crystal  symmetry  system  theory  spin polarisation near the Fermi level [%]  maximum site-projected spin moment [Bohr magnetons]
Sc3Ru2Co  C2/m  iron atom occupying a ruthenium lattice site (FeRu), 1 in 8  r²SCAN+rVV10  -28.35  3.122